BaPtGe3 (space group No. 107) was studied in hybrid DFT (HSE06) (remark: doubtful: it includes the strain energy of another functional's geometry), where its formation energy per atom equals -0.69 eV atom⁻¹.
SrLa2SnO6 (space group No. 148) (for T = 300 K) was studied in DFT (r2SCAN), where its phonon frequency below which 50% of the heat is carried equals 43 cm⁻¹ and its phonon frequency below which 90% of the heat is carried equals 192 cm⁻¹.
Sr2Ca2Mn3TiO12 (space group No. 6) was studied in hybrid DFT (HSE06), where its calculated Eg (direct) equals 2.10 eV.
Mn2SbTe (space group P-6m2) (double counting: following, bands: r2scan, kelvin: 600, wavelength: 5000) was studied in r2SCAN+DMFT at 600 K with no U on the anions, where its paramagnetic gap from the DMFT optics calculation equals 0.0 eV, its reflectance at a wavelength of 5000 nm from dynamical mean-field theory equals 78 %, its DMFT-calculated linear absorption coefficient for 5000 nm light equals 20.0 per μm, its conductivity spectral weight from 0 to 0.5 eV in DMFT, normalised to its band-theory value equals 58 %, its DMFT-calculated solar-weighted absorptance of the optically smooth metal equals 59 % and its light transmittance τv (metal film, thickness 10 nm, DMFT) equals 43 %.
L12 Pt3Ag (uniaxial strain ∥ [001]: +1.6%, transverse dimensions constant) was studied in PET-OMat-S (machine-learned potential), where its minimum optical phonon frequency ω_min at the Γ point (imaginary modes negative) equals 104.4 cm⁻¹.
Within rSCAN, TiAl2 (space group Pmmn) (+1.5% biaxial strain in the (001) plane) is found to have a density of states N(E) averaged over approximately EF ± 0.2 eV of 0.616 states/eV per atom.
Within r2SCAN+rVV10, Ba6Sn2NS (space group No. 225) is found to have a reflectance trough wavelength of 410 nm and a R_min at the reflectivity dip of 37 %.
Conduction-band electrons in β-tridymite silica was studied in HSE06 + spin-orbit coupling, where its maximum power factor per unit relaxation time (PF/τ) at 300 K equals 3.5 ×10¹⁰ W/(m K² s), its maximum power factor per unit relaxation time (PF/τ) at 600 K equals 9.3 ×10¹⁰ W/(m K² s) and its maximum power factor per unit relaxation time (PF/τ) at 900 K equals 16 ×10¹⁰ W/(m K² s).
ScRu2IrC (space group No. 123) was studied in DFT (r2SCAN), where its unscreened Drude plasma energy equals 4.20 eV, its minimum principal-axis bare plasma energy ħω_p,min equals 3.69 eV, its lowest plasmon energy equals 12.28 eV, its solar absorptance of an opaque sample equals 49 %, its daylight transmittance of a 10 nm film equals 17 % and its hyperbolic bandwidth equals 0.00 eV.
wurtzite indium arsenide (space group No. 186) (for T = 300 K) was studied in r2SCAN+rVV10, where its median mean free path of heat-carrying phonons equals 370 nm, its median group velocity vg of the heat carriers equals 2.0 km s⁻¹ and its median phonon scattering time for heat-carrying modes equals 180 ps.
RbIBr3 (space group No. 59) was studied in hybrid DFT (HSE06), where its calculated band-gap energy equals 0.00 eV.
orthorhombic InBr (010) grown on cubic PbTiO3 (100) was studied in r2SCAN+rVV10 with HSE06 band edges, where its valence band offset (InBr relative to PbTiO3) equals 1.89 eV and its conduction band offset (InBr relative to PbTiO3) equals 0.486 eV.